{"formula": "AuScSi", "sg": "P-6m2", "xc": "r2SCAN", "conventional cell volume (Z = 2) [Å³]": 106.0, "volume per atom [Å³]": 17.67}
{"formula": "Sc4GaN5", "sg": "C2/m", "xc": "SevenNet-0 (machine-learned potential)", "conventional cell volume [Å³]": 222.8, "number of atoms in the cell": 20}
{"formula": "Co2Ni3", "sg": "R-3m", "xc": "PET-OMat-S (machine-learned potential)", "conventional cell volume (hexagonal axes) [Å³]": 161.7, "number of atoms in the cell": 15, "volume per atom [Å³]": 10.78}
{"formula": "CdAg2SiTe3S", "sg": "Cm", "xc": "r2SCAN+rVV10", "conventional cell volume (Z = 2) [Å³]": 453.9, "volume per atom [Å³]": 28.37}
{"formula": "Ba3HfZr2O9", "sg": "Cmmm", "xc": "PBEsol", "conventional cell volume (Z = 2) [Å³]": 437.7, "volume per atom [Å³]": 14.59}
{"formula": "SnZrSSe3", "sg": "P3m1", "xc": "vdW-DF", "conventional cell volume (Z = 1) [Å³]": 168.4, "volume per atom [Å³]": 28.07}
{"formula": "NbScBa2O6", "sg": "Pmm2", "xc": "MACE-MPA-0+D3(BJ) (machine-learned potential)", "conventional cell volume (10 atoms) [Å³]": 143.6}
{"formula": "LaO2", "sg": "Immm", "xc": "r2SCAN", "conventional cell volume [Å³]": 197.4, "number of formula units Z": 4}
{"formula": "Nb2Pb15Se3", "sg": "P-6m2", "xc": "r2SCAN", "conventional cell volume [Å³]": 571.2, "number of atoms in the cell": 20, "volume per atom [Å³]": 28.56}
{"formula": "Cu5Y4La", "sg": "P4/mmm", "xc": "r2SCAN", "conventional cell volume (10 atoms) [Å³]": 214.0}
{"formula": "AsSb3Se3Te3", "sg": "Pm", "xc": "rVV10", "conventional cell volume [Å³]": 304.2, "number of formula units Z": 1}
{"formula": "Ga3Mn2Nb3", "sg": "Immm", "xc": "r2SCAN", "conventional cell volume [Å³]": 252.6, "number of formula units Z": 2, "volume per atom [Å³]": 15.79}
{"formula": "tantalum metal", "sg": "Im-3m", "xc": "PBE", "conventional cell volume (2 atoms) [Å³]": 36.39}
{"formula": "Li2ZnIn2Se4S", "sg": "Cm", "xc": "PBEsol", "conventional cell volume [Å³]": 485.6, "number of formula units Z": 2, "volume per atom [Å³]": 24.28}
{"formula": "strontium monoselenide", "sg": "R3m", "xc": "AM05", "conventional cell volume (hexagonal axes, Z = 6) [Å³]": 365.0, "volume per atom [Å³]": 30.42}
{"formula": "LiO", "sg": "P-6m2", "xc": "SCAN", "conventional cell volume [Å³]": 32.21, "number of atoms in the cell": 4, "volume per atom [Å³]": 8.051}
{"formula": "MgSc3O", "sg": "Pm-3m", "xc": "MS0", "conventional cell volume [Å³]": 91.07, "number of atoms in the cell": 5, "volume per atom [Å³]": 18.21}
{"formula": "C12H11IN2O", "sg": "P-1", "xc": "r2SCAN+rVV10", "conventional cell volume (Z = 2) [Å³]": 561.6}
{"formula": "Al3In3P5As", "sg": "Cm", "xc": "r2SCAN", "conventional cell volume [Å³]": 561.3, "number of atoms in the cell": 24, "volume per atom [Å³]": 23.39}
{"formula": "LiPtSb", "sg": "P63/mmc", "xc": "LDA", "conventional cell volume (6 atoms) [Å³]": 101.7}
{"formula": "Bi2Y2Ca", "sg": "P4/mbm", "xc": "r2SCAN+rVV10", "conventional cell volume (Z = 2) [Å³]": 301.4, "volume per atom [Å³]": 30.14}
{"formula": "MoTi3Si2C6", "sg": "C2", "xc": "PET-MAD-S 1.6 (machine-learned potential)", "conventional cell volume (Z = 2) [Å³]": 291.3}
{"formula": "Tl2PdNaF6", "sg": "I4/mmm", "xc": "SevenNet-0 (machine-learned potential)", "conventional cell volume (20 atoms) [Å³]": 327.7}
{"formula": "BeCd2Te3", "sg": "P3m1", "xc": "PBE+D3", "conventional cell volume (Z = 1) [Å³]": 181.4}
{"formula": "ordered Cd0.4Hg0.2Mg0.4S", "sg": "R3m", "xc": "r2SCAN", "conventional cell volume (hexagonal axes) [Å³]": 733.1, "number of atoms in the cell": 30}
{"formula": "SnPbSeTe", "sg": "Pmm2", "xc": "SG4", "conventional cell volume (8 atoms) [Å³]": 235.6}
{"formula": "Ti2ZnN", "sg": "P63/mmc", "xc": "PBEsol", "conventional cell volume [Å³]": 102.2, "number of atoms in the cell": 8}
{"formula": "germanium monoselenide", "sg": "P6_3mc", "xc": "LDA", "conventional cell volume (Z = 2) [Å³]": 105.3}
{"formula": "TlGaO2", "sg": "Ima2", "xc": "r2SCANh", "conventional cell volume (16 atoms) [Å³]": 249.9, "volume per atom [Å³]": 15.62}
{"formula": "AlMg2LiSe4", "sg": "Pc", "xc": "r2SCAN", "conventional cell volume (16 atoms) [Å³]": 395.5, "volume per atom [Å³]": 24.72}
{"formula": "Ga6PAs5", "sg": "Cm", "xc": "MACE-MPA-0+D3(BJ) (machine-learned potential)", "conventional cell volume (Z = 2) [Å³]": 537.1}
{"formula": "Ir4GeSi", "sg": "R-3m", "xc": "PET-OMat-S (machine-learned potential)", "conventional cell volume (hexagonal axes, 18 atoms) [Å³]": 281.7}